{"formula": "In₂Cu₄TiSc", "sg": "P4/mmm, No. 123", "xc": "HSE06", "cell volume per atom [Å^3/atom]": 15.7}
{"formula": "NiAgKCl₆", "sg": "P312, No. 149", "xc": "r²SCAN+U+rVV10 shifted to the HSE06 gap", "theoretical absorption onset energy minus bandgap [eV]": 0.20, "photon energy hν at the 10 per micron onset of direct absorption [eV]": 1.91, "direct absorption coefficient at 589 nm [per μm]": 33, "ideal solar cell efficiency η (thickness L = 0.5 μm, direct absorption) [%]": 23.9}
{"formula": "P-6m2 MoC(10-10) on C2/m As2Te3(100)", "xc": "r²SCAN+rVV10", "d_min (film–substrate) [Å]": 1.88, "interface dipole potential [eV]": 0.81}
{"formula": "BaMnS2O8", "sg": "P321", "case": "neutral O vacancy (4-fold site), 36-atom cell", "xc": "LDA+U", "net spin magnetic moment per cell [Bohr magnetons]": 15, "maximum atom-resolved spin moment [Bohr magnetons]": 4.642}
{"formula": "C₉H₁₃Cl₂NO₂", "sg": "P2₁, No. 4", "xc": "r²SCAN+rVV10", "energy separation ΔE to the next valence band [eV]": 0.00}
{"formula": "ScCuRb₂Br₆", "sg": "Fm3̄m, No. 225", "xc": "r²SCAN+rVV10", "distance to the convex hull [meV per atom]": 36, "cohesive energy Ec [eV atom⁻¹]": 3.54, "calculated density [g/cm3]": 4.30}
{"formula": "Ba2FeAgO6", "sg": "Fm-3m", "xc": "CHGNet 0.3.0 (machine-learned potential)", "remark": "not the ground state", "lowest optical phonon frequency at Γ (imaginary shown as negative) [cm⁻¹]": -77.22}
{"formula": "Al₂TeSe₂(110) surface", "sg": "I4₁md, No. 109", "case": "terminated by half a layer of Se over Al, from the bulk band edges", "xc": "r²SCAN+rVV10", "surface electron affinity χ [eV]": 2.86}
{"formula": "RuLaGe₃(001) surface", "sg": "I4mm, No. 107", "case": "terminated by 2 Ge over Ru", "xc": "r2SCAN", "electron work function [eV]": 4.16}
{"formula": "Rb4AuHCl2", "sg": "P2/m", "xc": "MACE-MPA-0 (machine-learned potential)", "lowest optical phonon frequency at Γ (imaginary shown as negative) [cm⁻¹]": 38.85}
{"formula": "stannite CdCu₂SiTe₄", "sg": "I4̄2m, No. 121", "case": "-2% uniaxial strain parallel to [100]", "xc": "r2SCAN", "cell volume per atom [Å^3/atom]": 27.9}
{"formula": "Mn₄Pt₄Fe", "sg": "I4/mmm, No. 139", "xc": "PET-OMat-S (machine-learned potential)", "E_form [eV atom⁻¹]": -0.19}